Calculated properties

Mg$_{5}$ZnS$_{2}$Se$_{3}$Te (Pm, No. 6) was studied in DFT (PBEsol), where its unit cell volume equals 303.4 Å³, its number of formula units Z equals 1 and its volume per atom equals 25.28 Å³.
corundum-type titanium sesquioxide (R$\bar{3}$c, No. 167) was studied in r2SCAN meta-GGA, where its unit cell volume (hexagonal axes) equals 309.4 Å³ and its number of formula units Z equals 6.
Within r2SCAN meta-GGA, Sc$_{6}$CrRh$_{5}$ (Immm, No. 71) is found to have a unit-cell volume (Z = 2) of 406.1 Å³.
Within HSE12s, NbMnRuIr (F$\bar{4}$3m, No. 216) is found to have a conventional cell volume (16 atoms) of 240.2 Å³ and a volume per atom of 15.01 Å³.
Within MACE-MPA-0 (machine-learned potential), Al$_{2}$GaBAs$_{4}$ (P$\bar{4}$2m, No. 111) is found to have a volume of the unit cell (8 atoms) of 168.3 Å³ and a volume per atom of 21.03 Å³.
Within r2SCAN meta-GGA, Sr5EuYAl(BO3)6 (P1) is found to have a unit-cell volume of 387.5 Å³ and a number of formula units Z of 1.
V$_{2}$NiCu (P4/mmm, No. 123) was studied in MACE-MPA-0 (machine-learned potential), where its volume of the unit cell equals 49.92 Å³, its number of atoms in the cell equals 4 and its volume per atom equals 12.48 Å³.
Within DFT (PBEsol), dilead trioxide (Pb$_{2}$O$_{3}$) (P2$_{1}$/c, No. 14) is found to have a volume of the unit cell (Z = 4) of 308.4 Å³.
barium iron tantalate (Ba$_{2}$FeTaO$_{6}$) (P4/mmm, No. 123) was studied in DFT (PBE) (remark: not the ground state), where its unit cell volume (10 atoms) equals 138.9 Å³ and its volume per atom equals 13.89 Å³.
Sr$_{2}$SnTiO$_{6}$ (Fm$\bar{3}$m, No. 225) was studied in DFT (PBE), where its unit cell volume equals 527.0 Å³ and its number of atoms in the cell equals 40.
Hf2Zr2O (P4/mmm) was studied in DFT-LDA, where its volume of the conventional unit cell equals 87.00 Å³ and its number of formula units Z equals 1.
KNaTiF$_{6}$ (P4/nmm, No. 129) was studied in DFT (PBEsol), where its volume of the conventional unit cell (Z = 2) equals 288.5 Å³ and its volume per atom equals 16.03 Å³.